| crystal | space group | case | functional | paramagnet's gap by DMFT on the frontier bands [eV] | paramagnet's lasting local moment along one axis by DMFT on the frontier bands [μB] |
|---|---|---|---|---|---|
| CaMoO3 | Pbcm | bands: r2scan, kelvin: 600 | r²SCAN+DMFT on the frontier bands at 600 K, paramagnetic | 0.0 | 0.9 |